Computed values

Si₄C₃Ge (No. 115) by PBEsol → unit cell volume 98.69 Å³, number of atoms in the cell 8
L11 NiCu (R-3m) by PBE → unit cell volume (hexagonal axes) 67.95 Å³, number of atoms in the cell 6, volume per atom 11.33 Å³
α-GeTe (R3m) by PBEsol → unit-cell volume (hexagonal axes) 156.8 Å³, number of atoms in the cell 6
MoNi₂Au (No. 123) by r2SCAN → unit cell volume 53.80 Å³, number of formula units Z 1, volume per atom 13.45 Å³